formula, symmetry, functional, result
Zr2IrAs, "P21/m, no. 11", r2SCAN, hull distance 55 meV per atom; cohesive energy 6.44 eV atom⁻¹; electronic density of states at the Fermi level N(EF) 0.57 per eV per atom; band value of the electronic specific heat coefficient 5.40 mJ/(mol K²); D_calc 9.75 g/cm³; formation energy per atom including spin-orbit coupling -1.096 eV atom⁻¹
Ag5SbSe4, "Immm, no. 71", r2SCAN, hull distance 82 meV per atom; cohesive energy 2.79 eV atom⁻¹; electronic density of states at the Fermi level N(EF) 0.05 per eV per atom; band value of the electronic specific heat coefficient 1.1 mJ/(mol K²); D_calc 6.85 g/cm³; formation energy per atom including spin-orbit coupling -0.089 eV atom⁻¹
SrMgCu2, "Pmmn, no. 59", r2SCAN, hull distance 72 meV per atom; cohesive energy 2.86 eV atom⁻¹; electronic density of states at the Fermi level N(EF) 0.46 per eV per atom; band value of the electronic specific heat coefficient 4.28 mJ/(mol K²); D_calc 4.32 g/cm³
V4Cr3Ru, Pmmm, r2SCAN, hull distance 41 meV per atom; cohesive energy 4.58 eV atom⁻¹; electronic density of states at the Fermi level N(EF) 0.55 per eV per atom; band value of the electronic specific heat coefficient 10.32 mJ/(mol K²); D_calc 7.43 g/cm³